Calculated properties

| Compound | Symmetry | Theory | Remark | Result | experiment |
|---|---|---|---|---|---|
| K₂Ba₃Hf₂O₅ClF₅ | P4/nmm, No. 129 | r²SCAN+rVV10 | - | density 5.72 g/cc; formation energy ΔEcp relative to the most competing phases 46 meV/atom; cohesion energy 5.95 eV/atom | - |
| amorphous 50TiO₂·36.4HfO₂·13.6Y₂O₃ | - | r²SCAN+rVV10 | a learned potential made the glass | density 6.17 g/cc | - |
| Zr₆Pd₇Ga₁₆ | Fm3̄m, No. 225 | r2SCAN | - | density 8.37 g/cc | - |
| rock-salt LuSe | Fm-3m | r2SCAN | - | density 9.49 g/cc; formation energy ΔEcp relative to the most competing phases 61 meV/atom; DOS at the Fermi level 0.46 per eV per atom | - |
| amorphous Zr₆₇Nb₁₁B₂₂ | - | r2SCAN | a learned potential made the glass | density 6.486 g/cc; formation energy -0.104 eV/atom | - |
| MnTaNb₂S₆ | P6₃/mcm, No. 193 | r²SCAN+rVV10 | - | density 5.62 g/cc; formation energy ΔEcp relative to the most competing phases 0 meV/atom; cohesion energy 5.71 eV/atom; DOS at the Fermi level 0.31 per eV per atom | - |
| CaBe₁₃ | Fm3̄c, No. 226 | r2SCAN | - | density 1.94 g/cc; cohesion energy 3.78 eV/atom; DOS at the Fermi level 0.105 per eV per atom | density 1.904 g/cm³ (X-ray density) |
| nickel tellurite | Pnma, No. 62 | r2SCAN | - | density 6.71 g/cc; formation energy ΔEcp relative to the most competing phases 44 meV/atom; cohesion energy 4.18 eV/atom | - |